La2Ir9Al16 (Immm) by DFT-r2SCAN -> plasma frequency ω_p 3.64 eV, √⟨v_F²⟩ 5.21 ×10⁵ m/s, ρλ 20.1 ×10⁻¹⁶ Ω m², lowest plasma frequency ω_p 1.74 eV, max. plasma freq. 5.49 eV, figure of merit ρλ along the optimal transport axis 9.17 ×10⁻¹⁶ Ω m²
rhombohedral Ir2CuSn4 (#166) by DFT-r2SCAN -> real part of the dielectric constant at a wavelength of 633 nm -0.78, imaginary dielectric function ε_2(633 nm) 17
cubic La12Ni6Zn (#204) by PBEsol+DMFT at 600 K with a fixed double counting, paramagnetic -> paramagnetic DMFT band gap 0.0 eV, mass enhancement m*/m from DFT+DMFT 1.00, Sommerfeld coefficient γ per formula unit from DMFT 48.4 mJ/(mol K²), largest equal-time local moment along one axis in DMFT 1.00 μB, largest long-lived local moment of the paramagnet along a single axis from dynamical mean-field theory 0.00 μB
tetragonal CuPS3 (#136), hole transport by r²SCAN with spin–orbit coupling (remark: The undoped crystal's own electrons and holes change the coefficient by 10 μV/K or more up to 10¹⁸ per cm³ at 900 K, and the second set's often at heavier doping and lower temperature too. Those values hang on the gap, and on giving electrons and holes the same relaxation time. r2SCAN usually makes a gap too narrow) -> Seebeck coefficient (1e+18 cm⁻³ doping, 300 K) 662 μV/K, Seebeck coefficient (1e+19 cm⁻³ doping, 300 K) 464 μV/K, Seebeck coefficient (1e+20 cm⁻³ doping, 300 K) 270 μV/K, Seebeck coefficient (1e+21 cm⁻³ doping, 300 K) 111 μV/K
tetragonal Sr2CuO2I2 (#139) by DFT-HSE06 -> largest unsigned sphere-projected magnetic moment among copper sites 0.67 μB
RbKGa3 (I4/mmm) by DFT-r2SCAN -> ab-plane hole mass 0.97 mₑ, c-axis hole mass m_h,c 0.94 mₑ
LaGaBi2 (P6/mmm) by r²SCAN+rVV10 -> bulk elastic modulus 59 GPa
monoclinic Mn3Sn(PO4)4 (#6) by r²SCAN+U -> maximum on-site magnetic moment 4.04 μB, saturation magnetic polarisation J_s 0.00 T, energy gain of the FM state over the most stable alternative spin configuration -3 meV per magnetic atom